Computed values

Crystal & Symmetry & Functional & Remark & Result \\
\hline
Ge1 P2 S6 & R3, rhombohedral & r2SCAN + SOC & The undoped crystal's own electrons and holes change the coefficient by 10 μV/K or more up to 10¹⁸ per cm³ at 900 K, and the second set's often at heavier doping and lower temperature too. Those values hang on the gap, and on giving electrons and holes the same relaxation time. r2SCAN usually makes a gap too narrow. HSE06 gives these bands a gap of 1.79 eV & intrinsic carrier concentration at 600 K 3.2e+15 cm^-3; intrinsic carrier concentration at 900 K 3.6e+17 cm^-3 \\
Ag5 Bi1 Se4 & Immm, orthorhombic & r2SCAN + SOC & The undoped crystal's own electrons and holes change the coefficient by 10 μV/K or more up to 10¹⁹ per cm³ at 300 K, up to 10²⁰ at 600 K and up to 10²⁰ at 900 K, and the second set's often at heavier doping and lower temperature too. Those values, of which some even have their sign reversed, hang on the gap, and on giving electrons and holes the same relaxation time. r2SCAN usually makes a gap too narrow. HSE06 gives these bands a gap of 0.43 eV & intrinsic carrier concentration at 300 K 6e+18 cm^-3; intrinsic carrier concentration at 600 K 3.3e+19 cm^-3; intrinsic carrier concentration at 900 K 8.2e+19 cm^-3 \\
Ge3 S2 Se1 & P21/m, monoclinic & HSE06 + SOC & - & intrinsic carrier concentration at 600 K 7.8e+15 cm^-3; intrinsic carrier concentration at 900 K 2.9e+17 cm^-3 \\
chalcopyrite copper gallium diselenide & - & HSE06 + SOC & - & intrinsic carrier concentration at 900 K 6.6e+15 cm^-3 \\
platinum tetrafluoride & Fdd2, orthorhombic & r2SCAN + SOC & The undoped crystal's own electrons and holes change the coefficient by 10 μV/K or more up to 10¹⁸ per cm³ at 900 K, and the second set's often at heavier doping and lower temperature too. Those values hang on the gap, and on giving electrons and holes the same relaxation time. r2SCAN usually makes a gap too narrow. HSE06 gives these bands a gap of 3.33 eV; The holes are so heavy that they may hop rather than move in bands, which the calculation assumes & intrinsic carrier concentration at 900 K 7.7e+16 cm^-3 \\
zinc oxide & R3m, rhombohedral & r2SCAN + SOC & The undoped crystal's own electrons and holes change the coefficient by 10 μV/K or more up to 10¹⁸ per cm³ at 900 K, and the second set's often at heavier doping and lower temperature too. Those values hang on the gap, and on giving electrons and holes the same relaxation time. r2SCAN usually makes a gap too narrow. HSE06 gives these bands a gap of 2.47 eV & intrinsic carrier concentration at 900 K 4.7e+16 cm^-3 \\
O1 Se3 Te1 & P1, triclinic & r2SCAN + SOC & The undoped crystal's own electrons and holes change the coefficient by 10 μV/K or more up to 10¹⁸ per cm³ at 900 K, and the second set's often at heavier doping and lower temperature too. Those values hang on the gap, and on giving electrons and holes the same relaxation time. r2SCAN usually makes a gap too narrow. HSE06 gives these bands a gap of 1.70 eV & intrinsic carrier concentration at 600 K 9e+14 cm^-3; intrinsic carrier concentration at 900 K 1.1e+17 cm^-3 \\
AgF & P63/mmc & r2SCAN + SOC & The undoped crystal's own electrons and holes change the coefficient by 10 μV/K or more up to 10¹⁹ per cm³ at 300 K, up to 10²⁰ at 600 K and up to 10²¹ at 900 K, and the second set's often at heavier doping and lower temperature too. Those values, of which some even have their sign reversed, hang on the gap, and on giving electrons and holes the same relaxation time. r2SCAN usually makes a gap too narrow. HSE06 gives these bands a gap of 1.43 eV & intrinsic carrier concentration at 300 K 2.8e+18 cm^-3; intrinsic carrier concentration at 600 K 3.2e+19 cm^-3; intrinsic carrier concentration at 900 K 8.8e+19 cm^-3 \\
Bi2 S1 Se2 & R-3m, rhombohedral & HSE06 + SOC & - & intrinsic carrier concentration at 300 K 7.6e+16 cm^-3; intrinsic carrier concentration at 600 K 1.2e+18 cm^-3; intrinsic carrier concentration at 900 K 5.6e+18 cm^-3 \\
Bi2 Sn2 Te5 & P-3m1, trigonal & r2SCAN + SOC & The undoped crystal's own electrons and holes change the coefficient by 10 μV/K or more up to 10¹⁹ per cm³ at 300 K, up to 10²⁰ at 600 K and up to 10²⁰ at 900 K, and the second set's often at heavier doping and lower temperature too. Those values hang on the overlap, and on giving electrons and holes the same relaxation time. r2SCAN can close a real gap. HSE06 gives these bands no gap & intrinsic carrier concentration at 300 K 1.4e+19 cm^-3; intrinsic carrier concentration at 600 K 4.8e+19 cm^-3; intrinsic carrier concentration at 900 K 9.4e+19 cm^-3 \\
monoclinic NaSbS2 & C2/c & HSE06 + SOC & - & intrinsic carrier concentration at 900 K 5.6e+15 cm^-3 \\
Ag2 Bi1 S4 Sc1 & P2/m, monoclinic & r2SCAN + SOC & The undoped crystal's own electrons and holes change the coefficient by 10 μV/K or more up to 10¹⁸ per cm³ at 900 K, and the second set's often at heavier doping and lower temperature too. Those values hang on the gap, and on giving electrons and holes the same relaxation time. r2SCAN usually makes a gap too narrow. HSE06 gives these bands a gap of 1.15 eV & intrinsic carrier concentration at 600 K 1.1e+16 cm^-3; intrinsic carrier concentration at 900 K 5e+17 cm^-3 \\
LiPrGe & P-62m & HSE & - & intrinsic carrier concentration at 300 K 5.3e+18 cm^-3; intrinsic carrier concentration at 600 K 2.5e+19 cm^-3; intrinsic carrier concentration at 900 K 6.5e+19 cm^-3 \\
Hf1 S4 Sr2 & Pbam, orthorhombic & r2SCAN + SOC & - & intrinsic carrier concentration at 900 K 1.3e+15 cm^-3 \\
BaAg2Se2 & P-3m1 & r2SCAN + SOC & The undoped crystal's own electrons and holes change the coefficient by 10 μV/K or more up to 10¹⁸ per cm³ at 900 K, and the second set's often at heavier doping and lower temperature too. Those values hang on the gap, and on giving electrons and holes the same relaxation time. r2SCAN usually makes a gap too narrow. HSE06 gives these bands a gap of 1.50 eV & intrinsic carrier concentration at 600 K 6.5e+14 cm^-3; intrinsic carrier concentration at 900 K 4.4e+16 cm^-3 \\